Compound; Space group; Case; Theory; Remark; Result
boron arsenide; F-43m, #216; interstitial Br (Br_i) diffusion, zinc-blende, 1- charge state; HSE06; -; migration barrier in all three dimensions 1.11 eV
ScMg2Co; P4mm; -; r2SCAN; -; "mean Bader atomic volume of scandium 13.2 Å^3; mean Bader atomic volume of magnesium 16.6 Å^3; mean Bader atomic volume of cobalt 30.0 Å^3"
BaSb2Se4; Cmcm; -; r2SCAN+rVV10; -; "formation energy relative to the convex hull 77 meV per atom; cohesive energy of the solid 3.53 eV/atom; crystal density 5.70 g cm⁻³; E_form (SOC) -0.860 eV/atom"
NbWZr; Imma, #74; constrained to the NbVW lattice; HSE06; -; mean density of states in a window of roughly ±0.2 eV centred on E_F 0.590 states/eV per atom
La2Sb4Zn; P-4m2, #115; -; r2SCAN; -; cell volume per atom 29 Å³ per atom
HgVO3; P-1; holes; r2SCAN with spin–orbit coupling; -; "maximum power factor divided by relaxation time at 300 K 10 ×10¹⁰ W/(m K² s); maximum power factor divided by relaxation time at 600 K 18 ×10¹⁰ W/(m K² s); maximum power factor divided by relaxation time at 900 K 24 ×10¹⁰ W/(m K² s)"
ErIrSn; P-62m; -; r2SCAN; -; "Er 5d orbital occupancy per atom 2.1; E_F-referenced center of mass of the occupied Er 5d partial DOS -2.70 eV; Ir 5d orbital occupancy per atom 8.1; E_F-referenced center of mass of the occupied Ir 5d partial DOS -2.52 eV; Sn 5s orbital occupancy per atom 1.3; E_F-referenced center of mass of the occupied Sn 5s partial DOS -8.01 eV"
B4Mn2Ta; Immm, #71; -; r2SCAN; -; "Drude plasma frequency 3.99 eV; root-mean-square Fermi velocity 4.75 ×10⁵ m/s; ρλ 15.7 ×10⁻¹⁶ Ω m²; minimum plasma frequency 3.78 eV; highest plasma frequency ω_p in any direction 4.35 eV; ρλ product along the best axis 12.8 ×10⁻¹⁶ Ω m²"
CuKS; Cmcm, #63; -; HSE06; -; calculated VBM–CBM gap 3.0 eV
zinc blende manganese mononitride; -; j: 0.38, double counting: fixed, bands: pbesol, kelvin: 600; PBEsol+DMFT at 600 K with J = 0.38 eV and a fixed double counting, paramagnetic; -; "gap in the paramagnetic DMFT spectral function 0.0 eV; largest PM-state long-lived site magnetic moment along one axis calculated with DMFT 0.17 μ_B; largest single-axis instantaneous local moment from dynamical mean-field theory 1.71 μ_B"
ruthenium monohydride (110) surface; Fm-3m, #225; 9.8-Å-thick slab; PBEsol; -; mean density of states in a window of roughly ±0.2 eV centred on E_F 0.749 states/eV per atom
O9P3Te; Cc, #9; -; r2SCAN; -; "P_s 7.6 μC/cm2; ferroelectric switching barrier (upper bound) 42.7 meV per atom; potential-well depth of the polar phase (upper limit) 42.7 meV per atom; upper bound on the theoretical polarization switching field 176 MV/cm; energy difference ΔE (non-polar reference minus polar structure) 42.7 meV per atom"
zinc phosphorus trisulfide; C2/m, #12; V_P center, in the growth regime where the defect forms most readily; r2SCAN+rVV10 with HSE06 band edges; -; formation energy at the VBM for charge state -3 8.42 eV
AuEr2; Pnma, #62; -; r2SCAN; -; "single-crystal elastic constant C11 91.7 GPa; single-crystal elastic constant C12 48.4 GPa; single-crystal elastic constant C13 59.4 GPa; single-crystal elastic constant C22 119 GPa; single-crystal elastic constant C23 56.3 GPa; single-crystal elastic constant C33 124 GPa"
AgAsS; Pnma, #62; mobile electrons; r2SCAN with spin–orbit coupling; The undoped crystal's own electrons and holes change the coefficient by 10 μV/K or more up to 10¹⁹ per cm³ at 300 K, up to 10¹⁹ at 600 K and up to 10²⁰ at 900 K, and the second set's often at heavier doping and lower temperature too. Those values hang on the gap, and on giving electrons and holes the same relaxation time. r2SCAN usually makes a gap too narrow. HSE06 gives these bands a gap of 0.60 eV; "thermoelectric power (TEP) at 900 K with doping of 1e+18 per cubic centimetre -75 uV/K; thermoelectric power (TEP) at 900 K with doping of 1e+19 per cubic centimetre -101 uV/K; thermoelectric power (TEP) at 900 K with doping of 1e+20 per cubic centimetre -196 uV/K; thermoelectric power (TEP) at 900 K with doping of 1e+21 per cubic centimetre -81 uV/K"
AlLa3Ni3; Cmcm, #63; -; r2SCAN; -; "lightness in the CIE L*a*b* color space 81; CIE a* 1; CIELAB b* 1; CIELAB chroma 1"
F11Ni6O; Pm, #6; -; r2SCAN+U; -; "EFG tensor eigenvalue V_zz for O 17.2 ×10²¹ V/m²; η_Q(O) 0.11; O quadrupolar coupling constant C_Q (absolute value) 10.6 MHz; highest NQR transition frequency for O 3.18 MHz"
CoCr; Pnma, #62; -; WC; -; mean density of states in a window of roughly ±0.2 eV centred on E_F 1.173 states/eV per atom
CdF6LiNa2; P21/c, #14; -; HSE06; -; "maximum magnitude of the atomic-sphere moment μ(Cd) 0.23 μ_B; maximum magnitude of the atomic-sphere moment μ(F) 0.21 μ_B"
Co2IrNi6; C2/m, #12; -; r2SCAN with spin–orbit coupling; -; μ_orb of Co (spins ∥ b) 0.078 μ_B
AgCd2CuF8; P-1, #2; -; r2SCAN shifted to the HSE06 gap; -; "optical absorption edge at 1 μm⁻¹ (direct transitions only) 3.36 eV; calculated optical absorption onset relative to E_g 0.33 eV; optical absorption coefficient for vertical transitions at a wavelength of 589 nm 0.00 per μm; photovoltaic efficiency limit of a 0.5 μm film from direct optical transitions 1.5 %"
half-Heusler NiSbSc; -; temp. 600 K; r2SCAN; -; "cutoff frequency for 50% of the phonon heat transport in 100 nm grains 98 1/cm; cutoff frequency for 90% of the phonon heat transport in 100 nm grains 142 1/cm"
Na3VO4·3H2O; R3, #146; v_O center, Wyck. 3a, frac. coords. 0 0 0.81, most defect-favoring growth limit; r2SCAN with HSE06 band edges; further charges may be stable; "formation energy at the VBM for charge state +1 0.01 eV; formation energy at the VBM for charge state 0 3.68 eV"
MgNa2S4Sn; I-4, #82; constrained to the MgNa2SnSe4 lattice; HSE06; doubtful: it relaxed to a cell whose proportions differ from the given one's by over 8%; calculated VBM–CBM gap 3.2 eV
Pd13Te3(100) on an YNiBi(100) substrate; -; -; r2SCAN+rVV10; -; "shortest distance across the interface 2.51 angstrom; interfacial dipole 1.09 eV"
Ag4ZnCuAl2; Cmmm; on the lattice of Pd4ZnCuAl2; HSE06; -; lowest Γ-point phonon frequency excluding acoustic modes (imaginary reported as negative) -64.97 1/cm
LiNi4Pa; F-43m, #216; -; r2SCAN; -; "λ_dip (reflectance) 550 nm; R at the reflectance dip 54 %"
Gd2Co7-type La2Ni7 (10-11) surface; -; Ni termination above La; r2SCAN; -; E_vac − E_F 3.5 eV
BaPbF6; R-3; holes; r2SCAN with spin–orbit coupling; The holes are so heavy that they may hop rather than move in bands, which the calculation assumes; "thermoelectric power (TEP) at 300 K with doping of 1e+18 per cubic centimetre 862 uV/K; thermoelectric power (TEP) at 300 K with doping of 1e+19 per cubic centimetre 664 uV/K; thermoelectric power (TEP) at 300 K with doping of 1e+20 per cubic centimetre 466 uV/K; thermoelectric power (TEP) at 300 K with doping of 1e+21 per cubic centimetre 269 uV/K"
K5TaO5; C2/c; -; r2SCAN; -; "electron density-of-states effective mass 0.57 m_0; conduction-band effective DOS at 300 K 1.1e+19 cm⁻³; energy separation to the next conduction band 0.86 eV; m_h* 21 m_0; density-of-states mass m_d* for holes 24 m_0; effective density of states in the valence band at 300 K 3e+21 cm⁻³"
lanthanum hypophosphite (010) surface; P-1, #2; HO termination above H, from the bulk band edges; r2SCAN; -; surface EA 1.1 eV
C10H8Cl2N2OPb; C2, #5; -; r2SCAN+rVV10; -; NN N–Pb separation 2.64 angstrom